Q: What does r²SCAN with HSE06 band edges give for the O self-interstitial in Ca6SnO8 [Fm-3m, #225] (in the growth that favours it most)?
A: The E_f(q = +1, E_F = E_VBM) is 1.02 eV, the E_f(q = 0, E_F = E_VBM) is 2.08 eV, the E_f(q = -1, E_F = E_VBM) is 5.33 eV and the E_f(q = -2, E_F = E_VBM) is 9.37 eV.

Q: What does r²SCAN with HSE06 band edges give for Tl on Pb's site in Pb3ZrTi2O9 [Pmm2] (site 2g at 0 0.33 0.0, in the growth that favours it most)?
A: The E_f(q = +1, E_F = E_VBM) is 0.23 eV and the E_f(q = -1, E_F = E_VBM) is 1.64 eV.

Task: estimate the r²SCAN with HSE06 band edges result for interstitial O in Sr2ZrO4 [Pbam] (in the growth that favours it most) (remark: further charges may be stable).
Answer: E_f(q = +1, E_F = E_VBM) 0.39 eV, E_f(q = 0, E_F = E_VBM) 1.42 eV, E_f(q = -1, E_F = E_VBM) 3.68 eV and E_f(q = -2, E_F = E_VBM) 5.76 eV

Task: estimate the r²SCAN with HSE06 band edges result for Al-site Mg in GaAl3O6 [P-1, #2] (site 2i at 0.32 0.08 0.68, in the growth that favours it most) (remark: further charges may be stable).
Answer: E_f(q = 0, E_F = E_VBM) 1.87 eV and E_f(q = -1, E_F = E_VBM) 3.27 eV